Computed values

[a search for surface states (r2SCAN)] tetrarooseveltite (bismuth orthoarsenate) (remark: may differ on a face or cut of like energy): theoretical surface E_g with a semi-local functional = 3.55 eV